Calculated properties

Ba3MgSi2 [Ibam] by r2SCAN (remark: without LO-TO splitting) => maximum zone-center phonon frequency (no LO-TO splitting) 239 cm^-1
CuInTe2 [I-42d], +5.4% shear strain between [110] and [001] by CHGNet 0.3.0 (machine-learned potential) (remark: without LO-TO splitting) => maximum zone-center phonon frequency (no LO-TO splitting) 141 cm^-1
ZrPbO$_4$ [Cmmm, #65] by SevenNet-l3i5 (machine-learned potential) (remark: without LO-TO splitting) => maximum zone-center phonon frequency (no LO-TO splitting) 685 cm^-1
Zn$_3$Al [C2/m, #12], (010) in-plane biaxial strain of +2% by r2SCAN (remark: without LO-TO splitting) => maximum zone-center phonon frequency (no LO-TO splitting) 267 cm^-1
Y$_5$Co$_2$O$_{12}$ [P1, #1] by r2SCAN+U (remark: without LO-TO splitting) => maximum zone-center phonon frequency (no LO-TO splitting) 665 cm^-1
Be$_2$CuInTe$_4$ [I$\bar{4}$2m, #121] by SevenNet-l3i5 (machine-learned potential) (remark: without LO-TO splitting) => maximum zone-center phonon frequency (no LO-TO splitting) 407 cm^-1
Ca$_2$LaLu [P4mm, #99] by PBEsol (remark: without LO-TO splitting) => maximum zone-center phonon frequency (no LO-TO splitting) 157 cm^-1
Sr$_2$AuSb [P4/mmm, #123] by PBEsol (remark: without LO-TO splitting) => maximum zone-center phonon frequency (no LO-TO splitting) 148 cm^-1
PtPdSe$_4$ [P2$_1$/c, #14], (001)-plane biaxial strain: +4.5%, cell clamped out of plane by r2SCAN+rVV10 (remark: without LO-TO splitting) => maximum zone-center phonon frequency (no LO-TO splitting) 240 cm^-1
InCrO$_2$ [R$\bar{3}$m, #166], (11$\bar{2}$0) in-plane biaxial strain of +1% by MACE-MPA-0 (machine-learned potential) (remark: without LO-TO splitting) => maximum zone-center phonon frequency (no LO-TO splitting) 558 cm^-1
AlVO$_4$ [F$\bar{4}$3m, #216] by PBEsol (remark: without LO-TO splitting) => maximum zone-center phonon frequency (no LO-TO splitting) 1039 cm^-1
Ho$_2$SiO$_4$Se [Pbcm, #57] by r2SCAN (remark: without LO-TO splitting) => maximum zone-center phonon frequency (no LO-TO splitting) 980 cm^-1
Ti$_3$TaCo$_4$Al$_4$ [Pmm2, #25] by PBEsol (remark: without LO-TO splitting) => maximum zone-center phonon frequency (no LO-TO splitting) 424 cm^-1
LaYO3 [P21/m] by r2SCAN (remark: without LO-TO splitting) => maximum zone-center phonon frequency (no LO-TO splitting) 600 cm^-1
Ta2AlC MAX phase [P63/mmc] by r2SCAN-L (remark: without LO-TO splitting) => maximum zone-center phonon frequency (no LO-TO splitting) 650 cm^-1
Ta$_2$Ti$_2$C$_3$ [R3m, #160] by PET-MAD-S 1.6 (machine-learned potential) (remark: without LO-TO splitting) => maximum zone-center phonon frequency (no LO-TO splitting) 687 cm^-1
Ta$_3$NbW$_2$Co$_2$ [Pmm2, #25] by MACE-MPA-0 (machine-learned potential) (remark: without LO-TO splitting) => maximum zone-center phonon frequency (no LO-TO splitting) 177 cm^-1
TiNiAg [I4mm, #107] by r2SCAN (remark: without LO-TO splitting) => maximum zone-center phonon frequency (no LO-TO splitting) 266 cm^-1
CuGaTeS [Cc, #9] by r2SCAN (remark: without LO-TO splitting) => maximum zone-center phonon frequency (no LO-TO splitting) 320 cm^-1
Ba$_2$SrB$_6$O$_{12}$ [R$\bar{3}$c, #167] by r2SCAN (remark: without LO-TO splitting) => maximum zone-center phonon frequency (no LO-TO splitting) 1536 cm^-1
SbTe$_5$ [P2/m, #10] by PET-OMAD-S (machine-learned potential) (remark: without LO-TO splitting) => maximum zone-center phonon frequency (no LO-TO splitting) 139 cm^-1
Cd$_2$HgS$_2$Te [P3m1, #156] by PET-OMAD-S (machine-learned potential) (remark: without LO-TO splitting) => maximum zone-center phonon frequency (no LO-TO splitting) 287 cm^-1
Ca$_3$MgO$_4$ [Cmmm, #65], uniaxially strained by -0.8% along [001] by PBEsol (remark: without LO-TO splitting) => maximum zone-center phonon frequency (no LO-TO splitting) 524 cm^-1
Mg$_4$SSe$_3$ [Pm$\bar{3}$m, #221], uniaxially strained by -0.8% along [110] by r2SCAN (remark: without LO-TO splitting) => maximum zone-center phonon frequency (no LO-TO splitting) 243 cm^-1